DFT results

r²SCAN gives MnB4 (manganese boride) (Pnnm, No. 58) (remark: other calculations of this phase find no net moment) a total spin moment of 0.70 μB per formula unit.
r2SCAN+U gives Rh11VO18 (rhodium vanadium oxide) (P-3, No. 147) a total spin moment of 0.00 μB per formula unit.
PBE gives ScMgPd (P-62m) a total spin moment of 0.00 μB per formula unit.
r2SCAN0 gives CeRu4Sb12 (Im-3) a total spin moment of 0.50 μB per formula unit.
r2SCAN+rVV10 gives Sn5Te4 (tin telluride) (P4/nmm, No. 129) a total spin moment of 0.00 μB per formula unit.
PBE gives the Fe-Pd-Cu compound FePdCu (Imm2, No. 44) a total spin moment of 3.2 μB per formula unit.
PBEsol gives NaReN3 (sodium rhenium nitride) (P1, No. 1) a total spin moment of 0.00 μB per formula unit.
r2SCAN+rVV10 gives LiYGe (lithium yttrium germanide) (P-62m, No. 189) a total spin moment of 0.00 μB per formula unit.